formula	symmetry	functional	remark	formation energy per atom [eV/atom]
Ga$_2$S$_2$Te	#166	r2SCAN+D4	doubtful: it includes the strain energy of another functional's geometry	-0.5
V$_3$In$_2$Sn$_5$	#2	r²SCAN	-	0.0
TiTa2Ru	I4/mmm	r²SCAN	-	-0.4
Mn13Ga9	C2/m	r²SCAN	-	-0.2
La$_2$Co$_5$Ga$_4$	#69	r²SCAN	-	-0.3
Ta$_3$Fe$_5$	#65	PBEsol	-	-0.1
MnRh4	I4/m	r²SCAN	-	-0.2
Sc$_5$Tl$_3$	#123	AM05	doubtful: it includes the strain energy of another functional's geometry	-0.3